Ni5InSe8 (F-43m, cubic) | r2SCAN | magnetic moment at the In site: 0.03 μB
Cr3FeNi12 (P4/mmm, tetragonal) | r2SCAN | magnetic moment at the Fe site: 3.20 μB
PaUO4 (P4/mmm, tetragonal) | r2SCAN+U | magnetic moment at the Pa site: 0.37 μB | magnetic moment at the U site: 2.16 μB
CsCr2TiO8 (C2/m, monoclinic) | r2SCAN+U | magnetic moment at the Cr site: 0.39 μB | magnetic moment at the Ti site: 0.19 μB
BiMg2HfO6 (R3, rhombohedral) | r2SCAN | magnetic moment at the Bi site: 0.11 μB
NpS4Cl4 (C2/m, monoclinic) | r2SCAN+rVV10 | magnetic moment at the Np site: 2.85 μB
Sc6NiTe2 (P-62m) | r2SCAN | magnetic moment at the Ni site: 0.05 μB
MnInMoF6 (P-31c, trigonal) | r2SCAN+U | magnetic moment at the Mn site: 4.29 μB | magnetic moment at the Mo site: 1.77 μB | magnetic moment at the F site: 0.05 μB
CoNiIr (Imm2, orthorhombic) | r2SCAN | magnetic moment at the Co site: 2.08 μB | magnetic moment at the Ni site: 0.78 μB | magnetic moment at the Ir site: 0.73 μB
CrCo3 (Pmmn, orthorhombic) | r2SCAN | magnetic moment at the Cr site: -2.65 μB
Co2VGe (Fm-3m, cubic) | r2SCAN | magnetic moment at the Co site: 1.20 μB | magnetic moment at the V site: 0.70 μB
Sc3Zr (Pmmn, orthorhombic) | r2SCAN | magnetic moment at the Zr site: 0.38 μB